First-principles data

formula  space group  theory  remark  net spin moment [Bohr magnetons per atom]
fluorite-type ScH2  Fm-3m  PBE  -  0.00
YbReB4  Cmmm  r²SCAN  -  0.03
Co4Be3B  Im-3m  PBE  -  0.00
Li9SbAs2  #164  HSE06  -  0.00
CoMoCl5  C2/m  PBE  -  0.00
BiLaO3  #156  r²SCAN  -  0.00
CsLuS2  R-3m  PBE  -  0.00
ZnCd4Te5  #82  r2SCAN+rVV10  -  0.00
Rh3H8  #139  r²SCAN  -  0.00
TcPbO3  #74  PBEsol  -  0.00
InBi2NaO6  #4  r²SCAN  -  0.00
HgIn  R-3m  r²SCAN  -  0.00
TiCl  #164  vdW-DF-cx  -  0.00
MnBe2F6  #15  r2SCAN+U  the magnetic order is undecided  0.56
TaFeMnCoO6  #146  r²SCAN  -  0.00
CrSrF4  #140  HSE06  -  0.67
Mn2NiK3O6  #12  r2SCAN+U+rVV10  -  0.00
SrIrP  I41md  r²SCAN  -  0.00
TaW3B2  Fmm2  r²SCAN  -  0.00
In2MgCa  #225  PBEsol  -  0.00
Ir4Mn3  #63  r²SCAN  -  0.00
PdAg2I6  #162  r2SCAN+rVV10  -  0.00
Sn2TeO7  C2221  r2SCAN+rVV10  -  0.00
ZrTiZn2  Fm-3m  r²SCAN  -  0.00
Co3HfSi2  #191  PBE  -  0.00
Al8Os2Re3W3  #99  r²SCAN  -  0.00
BaKSb  #62  PBE  -  0.00
2H-BaNiO3  P63/mmc  r²SCAN  -  0.00
Cu7Pd  #229  PBE  -  0.00
Pd4Nb5As4  #87  r²SCAN  -  0.00
Na2La2Fe2Cl3  P-3m1  PBE  -  0.22
CrIr3ZnGa  P4/nmm  r²SCAN  -  0.00